r2SCAN+U gives YMnAlO5 [Pbam] a mean electron effective mass of 3.10 m_e. r2SCAN+rVV10 predicts that Cs2CaMgSb2 [P-4m2] has a mean electron effective mass of 0.27 m_e. DFT-r2SCAN predicts that Nd4GeO8 [Pnma] has a mean electron effective mass of 0.52 m_e. r2SCAN+rVV10 predicts that RbLiGa2Br8 [R-3] has a mean electron effective mass of 0.53 m_e. r2SCAN+rVV10 gives C11H13N3O8 [P-1] a mean electron effective mass of 13.00 m_e. WC gives Lu2MoO6 [I-42m] a mean electron effective mass of 2.33 m_e. DFT-r2SCAN predicts that Cs2B6H6 [Fm-3m] has a mean electron effective mass of 0.71 m_e. r2SCAN+U gives Rb3U3Ge2O13 [P-62c] a mean electron effective mass of 7.70 m_e. r2SCAN+rVV10 gives Sr4PSe2Cl [I4/mmm] a mean electron effective mass of 0.41 m_e. DFT-r2SCAN gives SrZn2N2 [C2/m] a mean electron effective mass of 0.15 m_e. DFT-r2SCAN predicts that Ba3Sr2N2S2 [Cm] has a mean electron effective mass of 0.37 m_e. DFT-r2SCAN gives LaAl(BO3)2 [R-3] a mean electron effective mass of 5.60 m_e. DFT-r2SCAN predicts that BaSmTcN4 [P2_1/m] has a mean electron effective mass of 1.60 m_e. WC gives Al4SiGe3O14 [R-3m] a mean electron effective mass of 0.31 m_e. DFT-HSE06 predicts that MgZn5Se2Te4 [P3m1] (+1.2% isotropic strain within the (0001) plane) has a mean electron effective mass of 0.15 m_e. r2SCAN+rVV10 predicts that ordered Hg0.5Cd0.5Cl [R-3m] has a mean electron effective mass of 0.41 m_e.